Simulation summary

Mg$_{3}$Be$_{4}$ON$_{4}$ [R-3m] | r2SCAN | unit cell volume (hexagonal axes): 283.0 Å³ | number of formula units Z: 3
Al$_{3}$B$_{3}$As$_{4}$Sb$_{2}$ [P3m1] | PBEsol | unit-cell volume (12 atoms): 235.6 Å³
YPt2Ag [I4/mmm] | LDA | unit cell volume: 137.5 Å³ | number of atoms in the cell: 8
Cs$_{2}$Fe$_{2}$ZrMo$_{6}$O$_{24}$ [P-1] | r2SCAN+U | unit cell volume (35 atoms): 609.4 Å³
MgNi$_{5}$As$_{4}$ [I4/mmm] | r2SCAN+rVV10 | cell volume: 287.8 Å³ | number of atoms in the cell: 20 | volume per atom: 14.39 Å³
PtAu$_{2}$CoSi$_{4}$ [Pm] | LDA | cell volume: 117.7 Å³ | number of atoms in the cell: 8 | volume per atom: 14.71 Å³
Ba$_{5}$Mn$_{3}$O$_{10}$ [I4/mmm] | PBE+U | cell volume V (36 atoms): 579.2 Å³
CuCo$_{2}$FeO$_{5}$ [Cmcm] | r2SCAN+U | cell volume V (Z = 4): 395.6 Å³
Cd$_{4}$SnSiO$_{8}$ [P2/m] | PBEsol | cell volume V: 165.9 Å³ | number of atoms in the cell: 14
V$_{5}$Mn$_{6}$Si [Cmmm] | r2SCAN | unit cell volume: 315.8 Å³ | number of formula units Z: 2
Sb2Se2Te [R-3m] | PBEsol+D3(BJ) | unit cell volume (hexagonal axes): 406.3 Å³ | number of atoms in the cell: 15
KAgZrF$_{6}$ [P312] | HSE06 | cell volume: 172.5 Å³ | number of atoms in the cell: 9 | volume per atom: 19.16 Å³
hauerite (MnS2) [Pa-3] | HSEsol | unit cell volume: 219.1 Å³ | number of formula units Z: 4
CdZnO$_{2}$ [P3m1] | r2SCAN | cell volume: 55.64 Å³ | number of formula units Z: 1 | volume per atom: 13.91 Å³
Cs$_{2}$CuScBr$_{6}$ [Fm-3m] | r2SCAN+rVV10 | unit cell volume (Z = 4): 1206 Å³
Pt$_{2}$ThSe$_{4}$ [I4$_{1}$/a] | r2SCAN+D4 | unit cell volume: 642.6 Å³ | number of formula units Z: 4
In2Ga4PAs5 [Pmm2] | PET-MAD-S 1.6 (machine-learned potential) | cell volume V: 289.8 Å³ | number of formula units Z: 1
MoZnInF$_{6}$ [P312] | r2SCAN | volume of the unit cell: 153.6 Å³ | number of atoms in the cell: 9
double perovskite Sr$_{2}$LiReO$_{6}$ [Fm-3m] | LDA | volume of the conventional unit cell: 460.5 Å³ | number of atoms in the cell: 40
Co$_{3}$In$_{3}$P$_{4}$ [P2$_{1}$] | r2SCAN+rVV10 | volume of the unit cell (Z = 8): 1297 Å³
Na$_{3}$PO$_{4}$ [I-42d] | r2SCAN | unit-cell volume: 375.4 Å³ | number of atoms in the cell: 32 | volume per atom: 11.73 Å³
Hg4ZnSe2Te3 [R3m] | LC-ωPBE+SOC | unit cell volume (hexagonal axes): 887.8 Å³ | number of atoms in the cell: 30
Sr$_{2}$TiSnO$_{6}$ [I4/m] | PBEsol | volume of the unit cell: 249.4 Å³ | number of atoms in the cell: 20
Zn4S3Se [P3m1] | PBEsol | cell volume V: 319.6 Å³ | number of formula units Z: 2
NiIr$_{2}$O$_{5}$ [Cmcm] | r2SCAN+U | unit cell volume: 359.7 Å³ | number of atoms in the cell: 32 | volume per atom: 11.24 Å³
CdSnN$_{2}$ [P-4m2] | PBE | volume of the conventional unit cell (Z = 1): 64.33 Å³
KLi$_{2}$As [R3m] | PET-OMat-S+D3(BJ) (machine-learned potential) | unit cell volume (hexagonal axes): 289.2 Å³ | number of formula units Z: 3
NbMo$_{3}$ [P4/mmm] | r2SCAN | cell volume: 64.69 Å³ | number of atoms in the cell: 4
Co2RhAg2Al5 [Amm2] | r2SCAN | unit cell volume: 287.6 Å³ | number of formula units Z: 2
NbTaW$_{2}$Si$_{2}$ [Fmm2] | OFR2 | unit cell volume: 361.6 Å³ | number of atoms in the cell: 24
MnTiO$_{4}$ [Cmmm] | LDA (remark: not the ground state) | unit cell volume: 114.0 Å³ | number of formula units Z: 2 | volume per atom: 9.500 Å³
PbCuTe$_{2}$ [P4/mmm] | PBEsol | cell volume V (4 atoms): 107.3 Å³ | volume per atom: 26.81 Å³